Within HSE, C7H5FO2 (P2_1/c) is found to have a computed VBM–CBM gap of 4.34 eV.
monoclinic ferrocene (C10H10Fe) (at p = 3 GPa) was studied in HSE06+D3(BJ), where its computed VBM–CBM gap equals 4.96 eV.
Within r²SCAN, MgRh6Pd intermetallic (C2/m) is found to have a computed VBM–CBM gap of 0.00 eV.
MgSn2Bi2 (Cmc21) was studied in optB88-vdW, where its computed VBM–CBM gap equals 0.00 eV.